Compound & Symmetry & Theory & Result \\
\hline
Zn2SeTe & P3m1 & PET-OMat-S (machine-learned potential) & unit cell volume 106.4 Å³; number of atoms in the cell 4 \\
TiWO5 & Pm & PBEsol & unit cell volume 166.3 Å³; number of atoms in the cell 14; volume per atom 11.88 Å³ \\
MgCd3O4 & Cmmm & SevenNet-0 (machine-learned potential) & unit cell volume 204.2 Å³; number of formula units Z 2 \\
In2Ga2Te3Se & Fmm2 & PET-OMAD-S (machine-learned potential) & unit cell volume 883.5 Å³; number of atoms in the cell 32 \\